Calculated properties

Crystal, Symmetry, Functional, Result
Ga3Al3PAs5, "P3m1, trigonal", r²SCAN, unit cell volume (Z = 1) 270.1 Å³
CuMgTi2O6, P-1, r2SCAN+U, unit cell volume (20 atoms) 207.0 Å³; volume per atom 10.35 Å³
In2GaAsP2, "Cc, monoclinic", r2SCAN+D3(BJ), unit cell volume (Z = 4) 582.2 Å³
GaMoTe2, "F-43m, cubic", r2SCAN+rVV10, unit cell volume (Z = 24) 3351 Å³